Simulation summary

Within a learned potential, amorphous Ge₃₀Si₆Se₆₄ is found to have a ρ of 3.983 g/cm3, a number of atoms per unit volume of 32.405 atoms/nm³ and a mean coordination number of 2.710.

amorphous 42.6Al₂O₃–31.3Y₂O₃–26.1SiO₂ (mol%) was studied in r2SCAN+rVV10 (remark: a learned potential made the glass), where its ρ equals 3.781 g/cm3, its Young's modulus of elasticity equals 110.452 GPa, its average number of nearest neighbors per cation equals 5.050, its average bond distance equals 2.012 Å and its ΔE_form equals -3.413 eV/atom.

Lu₂O₄Sn (No. 15) was studied in r2SCAN+rVV10, where its mass density equals 8.74 g/cm3, its formation energy ΔE_cp relative to the most competing phases equals 38 meV per atom and its atomization energy per atom equals 6.62 eV/atom.

F₆PdZr (No. 225) was studied in r2SCAN, where its mass density equals 3.56 g/cm3.

Within r2SCAN+rVV10, amorphous 40.2HfO₂–37.8ZrO₂–12.8Ta₂O₅–9.1Al₂O₃ (mol%) (remark: a learned potential made the glass) is found to have a ρ of 7.183 g/cm3, a Young's modulus of elasticity of 126.472 GPa, an average number of nearest neighbors per cation of 6.035, an average bond distance of 2.054 Å and a ΔE_form of -3.471 eV/atom.

Ba₃Ir₂Mg (No. 63) was studied in r2SCAN+rVV10, where its mass density equals 6.86 g/cm3, its atomization energy per atom equals 4.03 eV/atom and its total density of states (TDOS) at E_F equals 0.655 per eV per atom.

Within PBEsol, B₃CNi₈ (No. 89) is found to have a mass density of 8.420 g/cm3, an average distance from each atom to its closest neighbor of 2.086 Å, an a of 4.877 Å, a c-axis length of 4.262 Å and an average distance from the Ni site to its 4 nearest neighbors of 2.098 Å.

MnMoSi₂Y (No. 119) was studied in r2SCAN, where its mass density equals 5.74 g/cm3.

Pb2Hf7O16 (R-3) was studied in r2SCAN, where its mass density equals 10.07 g/cm3, its formation energy ΔE_cp relative to the most competing phases equals 23 meV per atom and its atomization energy per atom equals 7.19 eV/atom.

Within revTPSS, Co₂TaZr₂ (No. 71) is found to have a mass density of 9.67 g/cm3 and a total density of states (TDOS) at E_F of 0.85 per eV per atom.

Within r2SCAN, ordered VW₀.₅Mo₀.₅ (No. 225) is found to have a mass density of 11.05 g/cm3, a formation energy ΔE_cp relative to the most competing phases of 9 meV per atom, an atomization energy per atom of 5.83 eV/atom and a total density of states (TDOS) at E_F of 0.73 per eV per atom.

Within r2SCAN+rVV10, PbS₂Sn (No. 38) is found to have a mass density of 6.524 g/cm3, an average distance from each atom to its closest neighbor of 2.636 Å, an a of 4.151 Å, a cell length b of 4.105 Å, a c-axis length of 11.65 Å and a mean distance between the S site and its first-shell neighbors of 2.828 Å. In the lab, PbS2Sn (teallite, GeS type, Pnma) shows a density of 6.501 g/cm³ (298 K, X-ray diffraction).

BaNiSn₃ (No. 107) was studied in r2SCAN, where its mass density equals 7.15 g/cm3, its formation energy ΔE_cp relative to the most competing phases equals 10 meV per atom, its atomization energy per atom equals 3.79 eV/atom and its total density of states (TDOS) at E_F equals 0.38 per eV per atom.

Within r2SCAN, Nd4Pd3Ga (Pmm2) is found to have a mass density of 8.09 g/cm3, a formation energy ΔE_cp relative to the most competing phases of 23 meV per atom and a total density of states (TDOS) at E_F of 0.64 per eV per atom.

Within r2SCAN+rVV10, amorphous 71.8HfO₂–28.2La₂O₃ (mol%) (remark: a learned potential made the glass) is found to have a ρ of 7.92 g/cm3.

amorphous Hf36La26Si26Ti12 oxide was studied in r2SCAN+rVV10 (remark: a learned potential made the glass), where its ρ equals 6.17 g/cm3.